Computed values

Na3ScF6 (space group P21/c), (001) surface, 8.1 Å film
functional: r²SCAN
specific surface energy: 0.48 J/m²

IrFeYSi2 (space group #119), -2% biaxial strain parallel to (001)
functional: MACE-MPA-0 (machine-learned potential)
average volume per atom: 15.6 A^3/atom

CoPd5C2 (space group C2)
functional: HSE03
average volume per atom: 12.4 A^3/atom

Mn3B2 (space group #127), (101) face, film 7.7 angstroms in thickness
functional: GGA-PBEsol
DOS within ~0.2 eV of E_F: 0.904 states/eV per atom
DOS spin polarization near E_F: 14.32 %
maximum site-projected spin moment: 2.896 μ_B